## Ti2Pt2Se5Te3 in P3m1
PBEsol+DMFT results
long-time d-shell moment in the paramagnet (maximum over sites): 0.254 μB
max. d-shell μ_inst: 1.497 μB

## Nb3NiO8 in Cm
PBEsol+DMFT results
long-time d-shell moment in the paramagnet (maximum over sites): 1.873 μB
max. d-shell μ_inst: 1.914 μB

## MnNi2 in Cmcm
PBEsol+DMFT results
remark: not the ground state
long-time d-shell moment in the paramagnet (maximum over sites): 2.758 μB
max. d-shell μ_inst: 3.144 μB

## titanium(IV) sulfide in I41/amd, Ag_Ti, on 1 of 8 sublattice sites
PBEsol+DMFT results
long-time d-shell moment in the paramagnet (maximum over sites): 0.066 μB
max. d-shell μ_inst: 1.413 μB